{"compound": "InMg2Pd9", "space_group": "P4/mmm", "system": "neutral magnesium vacancy, 24-atom host supercell", "method": "DFT-r2SCAN", "average outward displacement of the defect's nearest neighbors [angstrom]": -0.039, "maximum atomic displacement in the host lattice [angstrom]": 0.083}
{"compound": "NaAlSe2", "space_group": "C2/m", "system": "neutral Na vacancy, 48-atom cell", "method": "DFT-r2SCAN", "average outward displacement of the defect's nearest neighbors [angstrom]": 0.031, "maximum atomic displacement in the host lattice [angstrom]": 0.239}
{"compound": "AgAu2Pd5", "space_group": "Pbam", "system": "neutral antisite silver on the gold sublattice, 32-atom host supercell", "method": "DFT-r2SCAN", "average outward displacement of the defect's nearest neighbors [angstrom]": -0.001, "maximum atomic displacement in the host lattice [angstrom]": 0.011}
{"compound": "Ge7Si", "space_group": "Pm", "system": "neutral Ge vacancy (site 4 of 7), 32-atom cell", "method": "DFT-r2SCAN", "average outward displacement of the defect's nearest neighbors [angstrom]": -0.262, "maximum atomic displacement in the host lattice [angstrom]": 0.407}
{"compound": "Pd15CuIn4", "space_group": "P4/mmm", "system": "neutral In vacancy (site 2 of 2), 40-atom cell", "method": "DFT-r2SCAN", "average outward displacement of the defect's nearest neighbors [angstrom]": -0.044, "maximum atomic displacement in the host lattice [angstrom]": 0.092}
{"compound": "AuGeNa", "space_group": "Imm2", "system": "neutral sodium vacancy (site 2 of 2), 24-atom host supercell", "method": "DFT-r2SCAN", "average outward displacement of the defect's nearest neighbors [angstrom]": -0.024, "maximum atomic displacement in the host lattice [angstrom]": 0.080}
{"compound": "Cs2ThBr5I", "space_group": "I4mm", "system": "neutral Br vacancy (3-fold site), 36-atom cell", "method": "DFT-HSE06", "average outward displacement of the defect's nearest neighbors [angstrom]": -0.030, "maximum atomic displacement in the host lattice [angstrom]": 0.962}
{"compound": "Cl5InLa4", "space_group": "P-1", "system": "neutral lanthanum vacancy (next to 4 Cl and 2 In), 30-atom host supercell", "method": "DFT-r2SCAN", "average outward displacement of the defect's nearest neighbors [angstrom]": 0.051, "maximum atomic displacement in the host lattice [angstrom]": 0.540}
{"compound": "N4W3Zr3", "space_group": "C2", "system": "neutral nitrogen vacancy (site 1 of 2), 30-atom host supercell", "method": "DFT-r2SCAN", "average outward displacement of the defect's nearest neighbors [angstrom]": -0.008, "maximum atomic displacement in the host lattice [angstrom]": 0.169}
{"compound": "Hf4IrZn3", "space_group": "Pmmm", "system": "neutral antisite iridium on the hafnium sublattice (next to 8 Zn), 32-atom host supercell", "method": "DFT-r2SCAN", "average outward displacement of the defect's nearest neighbors [angstrom]": -0.132, "maximum atomic displacement in the host lattice [angstrom]": 0.164}
{"compound": "SrCa8Pd6", "space_group": "R-3", "system": "neutral Pd vacancy, 30-atom cell", "method": "DFT-r2SCAN", "average outward displacement of the defect's nearest neighbors [angstrom]": 0.056, "maximum atomic displacement in the host lattice [angstrom]": 0.336}
{"compound": "AgCaSr", "space_group": "I4mm", "system": "neutral calcium vacancy, 27-atom host supercell", "method": "DFT-r2SCAN", "average outward displacement of the defect's nearest neighbors [angstrom]": 0.347, "maximum atomic displacement in the host lattice [angstrom]": 2.819}
{"compound": "dicesium uranyl tetrachloride", "space_group": "C2/m", "system": "neutral oxygen vacancy, 36-atom host supercell", "method": "DFT-PBEsol", "average outward displacement of the defect's nearest neighbors [angstrom]": 0.355, "maximum atomic displacement in the host lattice [angstrom]": 0.362}
{"compound": "AuGaSc", "space_group": "P-6m2", "system": "neutral scandium vacancy (site 1 of 2), 36-atom host supercell", "method": "DFT-r2SCAN", "average outward displacement of the defect's nearest neighbors [angstrom]": -0.126, "maximum atomic displacement in the host lattice [angstrom]": 0.539}
{"compound": "CrPt4", "space_group": "C2/m", "system": "neutral Pt vacancy (site 2 of 2), 30-atom cell", "method": "DFT-PBEsol", "average outward displacement of the defect's nearest neighbors [angstrom]": -0.052, "maximum atomic displacement in the host lattice [angstrom]": 0.098}
{"compound": "Ge2SSb4Te7", "space_group": "Cm", "system": "neutral tellurium vacancy (site 2 of 7), 42-atom host supercell", "method": "rVV10", "average outward displacement of the defect's nearest neighbors [angstrom]": -0.312, "maximum atomic displacement in the host lattice [angstrom]": 0.473}
{"compound": "CoPTe", "space_group": "Pmn21", "system": "neutral Te-on-P antisite, 24-atom cell", "method": "DFT-r2SCAN", "average outward displacement of the defect's nearest neighbors [angstrom]": 0.147, "maximum atomic displacement in the host lattice [angstrom]": 0.238}
{"compound": "CdFRaSb", "space_group": "P4/nmm", "system": "neutral antisite cadmium on the antimony sublattice, 32-atom host supercell", "method": "DFT-r2SCAN", "average outward displacement of the defect's nearest neighbors [angstrom]": -0.068, "maximum atomic displacement in the host lattice [angstrom]": 0.076}
{"compound": "Hf2TiNi4Ge4", "space_group": "Immm", "system": "neutral Ni-on-Ge antisite (9-fold site), 33-atom cell", "method": "DFT-r2SCAN", "average outward displacement of the defect's nearest neighbors [angstrom]": -0.063, "maximum atomic displacement in the host lattice [angstrom]": 0.506}
{"compound": "GeHfN4Si", "space_group": "I212121", "system": "neutral antisite germanium on the silicon sublattice, 28-atom host supercell", "method": "DFT-r2SCAN", "average outward displacement of the defect's nearest neighbors [angstrom]": 0.102, "maximum atomic displacement in the host lattice [angstrom]": 0.110}
{"compound": "AlAuHfNi", "space_group": "P-3m1", "system": "neutral aluminum vacancy (next to 6 Ni), 32-atom host supercell", "method": "DFT-r2SCAN", "average outward displacement of the defect's nearest neighbors [angstrom]": 0.058, "maximum atomic displacement in the host lattice [angstrom]": 0.058}
{"compound": "Cd4Se5Sn", "space_group": "C2/m", "system": "neutral cadmium vacancy (site 1 of 2), 30-atom host supercell", "method": "DFT-r2SCAN", "average outward displacement of the defect's nearest neighbors [angstrom]": 0.116, "maximum atomic displacement in the host lattice [angstrom]": 0.150}
{"compound": "Ag4Zn3", "space_group": "Cmmm", "system": "neutral silver vacancy (15-fold site), 28-atom host supercell", "method": "DFT-r2SCAN", "average outward displacement of the defect's nearest neighbors [angstrom]": -0.025, "maximum atomic displacement in the host lattice [angstrom]": 0.410}
{"compound": "Sc5SbTe5", "space_group": "P-1", "system": "neutral Te vacancy (site 1 of 3), 33-atom cell", "method": "DFT-r2SCAN", "average outward displacement of the defect's nearest neighbors [angstrom]": 0.347, "maximum atomic displacement in the host lattice [angstrom]": 0.363}